Computed values

NbPt₇ (space group #12)
functional: r²SCAN
elastic modulus c44: 123 GPa
elastic modulus c55: 75.9 GPa
elastic modulus c66: 132 GPa
elastic modulus c15: -8.4 GPa
elastic modulus c25: -1.2 GPa
elastic modulus c35: 19.4 GPa

La4Pd12Au (space group Im-3m)
functional: r²SCAN
elastic modulus c11: 157 GPa
elastic modulus c12: 104 GPa
elastic modulus c44: 23.5 GPa

Hf₂IrNZr (space group #63)
functional: r²SCAN
elastic modulus c44: 76.2 GPa
elastic modulus c55: 125 GPa
elastic modulus c66: 121 GPa

Cu₃HfSe₄ (space group #215)
functional: r²SCAN
elastic modulus c11: 66.3 GPa
elastic modulus c12: 16.1 GPa
elastic modulus c44: 13.1 GPa